Computed values

At the r2SCAN+rVV10 level, Cu3InAlBi3 [#156] shows a net magnetic moment of 0.00 μB per formula unit.

At the PBEsol+SOC level, GdSbO4 [#13] (remark: another spin order may be lower) shows a total spin moment of 6.95 μB/formula unit.

At the r²SCAN level, LaRu3As2 [#191] shows a M_tot per f.u. of 0.00 μB.

At the PBE+U level, CaNi2B2O6 [#121] shows a total spin moment of 0.00 μB per formula unit.

At the r²SCAN level, GdLuO3 [#148] shows a net magnetic moment of 0.00 μB per formula unit.

According to r²SCAN, BaSrSn2P2 [P4mm] has a total magnetic moment of 0.00 μB/formula unit.

According to r2SCAN+rVV10, Co2HfTaTe2 [R3m] has a net moment per formula unit of 0.00 μB.

According to DFT-LDA, VMn2Ga [#225] (remark: doubtful) has a total magnetic moment per formula unit of 2.03 μB.